DFT results

r²SCAN predicts that Cd2SSe [P-4m2] has a cell volume (4 atoms) of 108.7 Å³. HSE12s gives Sr2RuInO6 [#225] (remark: not the ground state) a volume of the conventional unit cell (40 atoms) of 514.2 Å³ and a volume per atom of 12.86 Å³. vdW-DF3-opt1 gives elemental nitrogen [#20] a conventional cell volume (8 atoms) of 154.4 Å³ and a volume per atom of 19.29 Å³. GGA-PBEsol predicts that CaC2-type lutetium dicarbide [#139] has a conventional cell volume of 73.85 Å³, a number of formula units Z of 2 and a volume per atom of 12.31 Å³.